Calculations on BaSr5S6 (C2/m) with r2SCAN+rVV10 yield a mean Bader basin volume (Ba) of 26.1 Å³, a mean Bader basin volume (Sr) of 19.1 Å³ and a mean Bader basin volume (S) of 36.0 Å³.

With r2SCAN, we obtain for Li3Pt2Ge2 (R-3m) a mean Bader basin volume (Li) of 3.5 Å³, a mean Bader basin volume (Pt) of 27.6 Å³ and a mean Bader basin volume (Ge) of 19.4 Å³.

Calculations on mobile holes (h⁺) in monoclinic ordered In0.25Ga0.75N (Cm) with r2SCAN + SOC yield a highest power factor over relaxation time (with a coefficient of at least 100 microvolt per K, 300 K) of 8.0 ×10¹⁰ W/(m K² s).

With r2SCAN, we obtain for orthorhombic Ti4Nb3Pd (Pmmm) a field gradient Vzz (Pd) of 9.26 ×10²¹ V/m², a field gradient's asymmetry (Pd) of 0.33, a quadrupole coupling size (Pd) of 148 MHz and a highest NQR line (Pd) of 43.4 MHz.

With HSE06, we obtain for cubic Mg6FeO8 (Fm-3m) a computed band gap of 3.39 eV.

Calculations on Be on Al's site in AgMg2AlSe4 (I-42m) with r2SCAN+rVV10 with HSE06 band edges (remark: further charges may be stable) yield a unpaired electrons (charge 0) of 1 and a unpaired electrons (charge -1) of 0.00.

Calculations on tetragonal YCr2Ga2C (P4/mmm) with PET-OMat-S (machine-learned potential) yield a lowest optical phonon at the zone centre (negative if imaginary) of 125.3 cm⁻¹.

Calculations on orthorhombic ZrCuGa (Imm2) with r2SCAN yield a plasma frequency of 3.84 eV, a rms Fermi velocity of 4.17 ×10⁵ m/s, a resistivity times mean free path of 14.6 ×10⁻¹⁶ Ω m², a lowest plasma frequency of 3.09 eV, a highest plasma frequency of 4.33 eV and a resistivity times mean free path along best axis of 11.0 ×10⁻¹⁶ Ω m².

Calculations on tetragonal ordered Cu3Ge0.75Si0.25 (P4/mmm) with r2SCAN yield a nearest neighbours (Cu–Cu) of 2.53 Å, a nearest neighbours (Cu–Si) of 2.53 Å and a nearest neighbours (Cu–Ge) of 2.58 Å.

Calculations on the Mössbauer hyperfine parameters of 99Ru in cubic Ru2Sb2O7 (Fd-3m) with r2SCAN yield an isomer shift against Ru metal (Ru) of -0.38 mm/s, a quadrupole coupling (Ru) of -0.20 mm/s, a field gradient Vzz (Ru) of -2.53 ×10²¹ V/m² and a field gradient's asymmetry (Ru) of 0.00.

With r2SCAN, we obtain for LaY2Mg3Ir2Pd (Amm2) a field gradient Vzz (Y) of 4.36 ×10²¹ V/m² and a field gradient's asymmetry (Y) of 0.67.

Calculations on monoclinic La3Pd4Al2 (C2/m) with r2SCAN yield a states at the Fermi level per eV per atom of its element (La 5d) of 0.86, a states at the Fermi level per eV per atom of its element (La 4f) of 0.084, a states at the Fermi level per eV per atom of its element (Pd 4d) of 0.21 and a states at the Fermi level per eV per atom of its element (Al 3p) of 0.65.